Simulation summary

Q: What does r2SCAN+rVV10 give for tetragonal InGaAs$_{2}$(112) [zincblende (110)]/tetragonal ZnSnP$_{2}$(110), lattice match 3?
A: The work of separation is 1.68 J/m², the shortest distance across is 2.36 Å and the interface dipole is -0.18 eV.

Q: What does r2SCAN meta-GGA give for CaGeN2 (I-42d)?
A: The electron density of states mass is 0.32 m_e, the effective density of conduction states at 300 K is 4.6e+18 per cm³, the distance to the next conduction band is 1.14 eV, the hole mass is 0.98 m_e, the hole density of states mass is 1.2 m_e and the effective density of valence states at 300 K is 3.2e+19 per cm³.

Q: What does r2SCAN meta-GGA give for La$_{2}$IrZn$_{5}$ (Cmcm, no. 63)?
A: The resistivity times mean free path along worst axis is 31.9 ×10⁻¹⁶ Ω m².

Q: What does r2SCAN+U give for SrMn$_{3}$(P$_{2}$O$_{7}$)$_{2}$ (P2$_{1}$/c, no. 14)?
A: The field gradient Vzz (Sr) is -4.36 ×10²¹ V/m², the field gradient's asymmetry (Sr) is 0.29, the quadrupole coupling size (Sr) is 32.1 MHz and the highest NQR line (Sr) is 5.32 MHz.

Q: What does r2SCAN meta-GGA give for Ca$_{4}$AgZn (P4/mmm, no. 123)?
A: The reflectance (450 nm) is 49 %, the reflectance (550 nm) is 75 %, the reflectance (633 nm) is 80 % and the reflectance (650 nm) is 80 %.

Task: estimate the r2SCAN + spin-orbit coupling result for holes in SrCaGeS$_{4}$ (P2$_{1}$/m, no. 11).
Answer: highest power factor over relaxation time (300 K) 9.4 ×10¹⁰ W/(m K² s), highest power factor over relaxation time (600 K) 19 ×10¹⁰ W/(m K² s) and highest power factor over relaxation time (900 K) 24 ×10¹⁰ W/(m K² s)

Q: What does r2SCAN+rVV10 give for rhombohedral NaPu3Cl8 (R-3m, No. 166)?
A: The site moments (Pu) is 5.31 μB.

Q: What does r2SCAN meta-GGA give for PtV$_{3}$O$_{9}$ (C2/c, no. 15)?
A: The plasma frequency is 0.88 eV, the rms Fermi velocity is 1.71 ×10⁵ m/s, the resistivity times mean free path is 120 ×10⁻¹⁶ Ω m², the lowest plasma frequency is 0.68 eV, the highest plasma frequency is 1.08 eV and the resistivity times mean free path along best axis is 82.0 ×10⁻¹⁶ Ω m².

Q: What does r2SCAN shifted to the HSE06 gap give for Pb7V4O8F18 (P21/c)?
A: The onset of direct absorption at 1 per μm is 3.77 eV, the calculated onset above band gap is 0.07 eV, the onset of direct absorption at 10 per μm is 4.41 eV, the direct absorption at 589 nm is 0.00 per μm and the efficiency of an ideal solar cell 0.5 μm thick by direct absorption is 0.3 %.

Q: What does r2SCAN meta-GGA give for clinopyroxene MgGeO3 (C2/c)?
A: The electron Frohlich coupling is 1.60, the electron polaron binding is 125 meV, the electron polaron mass is 0.51 m_e, the hole Frohlich coupling is 4.19, the hole polaron binding is 345 meV and the mean longitudinal polar phonon is 77 meV.

Task: estimate the HSE06+BSE result for BaSrHf2O6 (#146) (at 5 GPa).
Answer: refractive index at 589 nm with excitons 2.044

Q: What does r2SCAN+U give for FrGdMo$_{2}$O$_{8}$ (P2/c, no. 13)?
A: The field gradient Vzz (Mo) is -7.49 ×10²¹ V/m², the field gradient's asymmetry (Mo) is 0.42, the quadrupole coupling size (Mo) is 3.99 MHz and the highest NQR line (Mo) is 1.16 MHz.

Task: estimate the r2SCAN meta-GGA result for Zn$_{2}$MoO$_{4}$(SeO$_{3}$) (P2$_{1}$, no. 4).
Answer: nearest neighbours (Se–O) 1.72 Å, nearest neighbours (Mo–O) 1.75 Å and nearest neighbours (Zn–O) 1.95 Å

Task: estimate the r2SCAN+U result for EuMn$_{7}$O$_{12}$ (Im-3, no. 204).
Answer: absorption of a small sphere in water (400 to 700 nm) 12 μm²/μm³ and absorption of a small sphere in water (700 to 1350 nm) 21 μm²/μm³

Task: estimate the GGA-PBEsol result for neutral antisite indium on the scandium sublattice (12-fold site) in Sc$_{3}$InO$_{2}$ (Pmmn, no. 59) (24 atoms per supercell, pure elements as reference).
Answer: formation energy 2.6 eV

Q: What does r2SCAN+rVV10 with HSE06 band edges give for hydrogen in an interstitial position in bismuthinite (Bi$_{2}$S$_{3}$) (Pnma, no. 62) (growth conditions most conducive to defect formation)?
A: The formation energy with Fermi level at valence band top (charge +1) is -0.46 eV and the formation energy with Fermi level at valence band top (charge -1) is 2.95 eV.

Q: What does r2SCAN meta-GGA give for an Ir/N-terminated diamond(001) stack?
A: The interface energy is 5.25 J/m².

Task: estimate the r2SCAN+rVV10 result for Rb$_{2}$Ge$_{2}$S$_{5}$ (C2/c, no. 15) (300 K).
Answer: lattice thermal conductivity 0.39 W/(m K), isotopically pure lattice thermal conductivity 0.39 W/(m K), lattice thermal conductivity in 100 nm grains 0.35 W/(m K), lattice thermal diffusivity 0.30 mm²/s, isochoric heat capacity 1.32 MJ/(m³ K) and heat capacity weighted anharmonic linewidth percent of frequency 3.8

Q: What does r2SCAN meta-GGA give for Cu$_{3}$Cr$_{8}$GeS$_{16}$ (R3m, no. 160)?
A: The electrons per atom (filled shells, Ge 4p) is 2.1, the electrons per atom (filled shells, S 3p) is 4.7 and the band centre from the Fermi level (filled shells, S 3p) is -3.60 eV.

Task: estimate the r2SCAN meta-GGA result for BaAgAu$_{2}$ (R-3m, no. 166).
Answer: shear modulus 21.3 GPa, Young's modulus 56.7 GPa, Poisson ratio 0.33, density 10 g/cm³, hydrostatic bulk modulus 53.8 GPa and universal anisotropy index 1.1

Q: What does r2SCAN meta-GGA give for Ca$_{5}$Au$_{4}$Bi (P4/mmm, no. 123) (remark: metallic, and in good metals electrons carry most of the heat)?
A: The bulk over shear modulus is 2.70, the longitudinal sound speed is 3.12 km/s, the transverse sound speed is 1.55 km/s, the mean sound speed is 1.74 km/s, the Debye temperature is 178 K and the minimum lattice thermal conductivity is 0.41 W/(m K).

Task: estimate the SCAN0 result for CuTl$_{3}$As$_{2}$Se$_{2}$ (P-4m2, no. 115) (remark: doubtful: the k-mesh, or the interpolation on it, may be too coarse).
Answer: calculated band gap 0.4 eV

Task: estimate the r2SCAN meta-GGA result for Pd$_{4}$Cu$_{3}$Sb (Pmma, no. 51).
Answer: unscreened plasma energy of free electrons 4.56 eV, least unscreened plasma energy over polarisations 4.38 eV, plasmonic quality −ε1/ε2 at 633 nm 0.43, sunlight absorbed by an opaque piece 37 %, daylight through a 10 nm film 29 % and width of hyperbolic range 0.00 eV

Q: What does HSE06 + spin-orbit coupling give for electrons in ZnInAsSe (R3m)?
A: The Seebeck coefficient at 600 K (doping 1e+18 per cm³) is -274 μV/K and the Seebeck coefficient at 600 K (doping 1e+19 per cm³) is -112 μV/K.